Compound; Symmetry; Functional; Remark; Result
CdO; P63mc; DFT (PBEsol); -; "volume of the unit cell 130.6 Å³; number of atoms in the cell 8; volume per atom 16.32 Å³"
hexagonal Ni₃RuIr₃; P6₃/m, No. 176; DFT (r2SCAN); -; volume of the unit cell (Z = 2) 177.5 Å³
orthorhombic Cu₂CoSnS₄; Fmm2, No. 42; DFT (PBEsol); -; "cell volume V 595.8 Å³; number of formula units Z 4; volume per atom 18.62 Å³"
orthorhombic TlIn₃Br₄; Cmmm, No. 65; r2SCAN+rVV10; -; "unit cell volume (Z = 2) 565.8 Å³; volume per atom 35.36 Å³"
rhombohedral BaCu₂In; R3̄m, No. 166; DFT (LDA); -; volume of the unit cell (hexagonal axes, 12 atoms) 280.5 Å³
rhombohedral MnTiF₆; R3̄, No. 148; hybrid DFT (HSE06); -; "volume of the unit cell (hexagonal axes) 372.7 Å³; number of atoms in the cell 24"
orthorhombic Ag; Cmcm, No. 63; EAM (force field); -; cell volume (4 atoms) 72.97 Å³
Zn2Nb2Se5; P3; r2SCAN+rVV10; -; cell volume V (63 atoms) 1368 Å³
monoclinic Na₄Zn₃S₅; C2, No. 5; DFT (r2SCAN); -; unit-cell volume (24 atoms) 498.5 Å³
orthorhombic AgNiCu₂; Pmm2, No. 25; DFT (LDA); -; volume of the unit cell (Z = 1) 48.06 Å³
cubic BaCaAuBi; F4̄3m, No. 216; r2SCAN+rVV10; -; "conventional cell volume 501.0 Å³; number of atoms in the cell 16"
CsLaS6; P4/nbm; DFT (r2SCAN); -; "volume of the conventional unit cell (Z = 2) 427.5 Å³; volume per atom 26.72 Å³"
monoclinic Sr₃Ce₂UAs₆; C2/m, No. 12; r2SCAN+rVV10; -; "unit cell volume 679.7 Å³; number of formula units Z 2"
monoclinic C₉H₁₆N₂O₇S; P2₁, No. 4; r2SCAN+rVV10; -; "volume of the unit cell (Z = 2) 661.5 Å³; volume per atom 9.450 Å³"
trigonal ZrVCSi; P3̄m1, No. 164; DFT (PBEsol); -; unit cell volume (Z = 2) 107.1 Å³
monoclinic AgTe₂Br; C2, No. 5; r2SCAN+rVV10; -; "unit cell volume 515.7 Å³; number of atoms in the cell 16"
CsSnBr3; P4/mbm; DFT (PBEsol); -; "cell volume 378.3 Å³; number of atoms in the cell 10"
rhombohedral CaPbS₂; R3̄m, No. 166; r2SCAN+rVV10+SOC; -; "unit-cell volume (hexagonal axes) 295.8 Å³; number of formula units Z 3; volume per atom 24.65 Å³"
Ca2PbSnTe4; P4/mmm; r2SCAN+rVV10; -; "cell volume (Z = 1) 261.0 Å³; volume per atom 32.63 Å³"
rhombohedral ScIn₂Se₄; R3̄m, No. 166; r2SCAN+rVV10; -; "unit cell volume (hexagonal axes) 574.6 Å³; number of atoms in the cell 21"
AlSb; F-43m; WC; -; "unit-cell volume 237.2 Å³; number of atoms in the cell 8"
monoclinic Ba₂SbSnP; P2₁/m, No. 11; PET-OMat-S (machine-learned potential); doubtful: it relaxed to a cell whose proportions differ from the given one's by over 8%; unit cell volume (10 atoms) 387.3 Å³
Mg4MnGe3O12; R-3; r2SCAN+U; -; "volume of the unit cell (hexagonal axes) 1163 Å³; number of formula units Z 6"
monoclinic Co₉Ag₂Cu; Pm, No. 6; DFT (PBEsol); -; "cell volume V 138.8 Å³; number of formula units Z 1; volume per atom 11.56 Å³"
MgNi2H6; Fd-3m; DFT (r2SCAN); -; unit cell volume (72 atoms) 500.4 Å³
orthorhombic TiNbO₄; Cmmm, No. 65; SevenNet-l3i5 (machine-learned potential); -; cell volume V (Z = 2) 137.8 Å³
orthorhombic YMnRh₂; Pmmm, No. 47; PET-OMat-S (machine-learned potential); -; unit cell volume (Z = 1) 68.15 Å³
monoclinic PbMg₅S₂Se₄; Cm, No. 8; DFT (r2SCAN); -; "unit cell volume 641.9 Å³; number of formula units Z 2"
cubic Sc₂WN₄; Fd3̄m, No. 227; DFT (r2SCAN); -; "volume of the unit cell 681.5 Å³; number of formula units Z 8"
Cr3Te2Se2; C2/m; DFT (PBEsol); -; "unit cell volume (14 atoms) 299.7 Å³; volume per atom 21.41 Å³"
tetragonal PtBi₂; I4/mmm, No. 139; DFT (PBEsol); -; "volume of the unit cell 146.1 Å³; number of formula units Z 2; volume per atom 24.34 Å³"
Nd3CoAlS7; P63; DFT (PBE); -; "unit cell volume 520.3 Å³; number of atoms in the cell 24"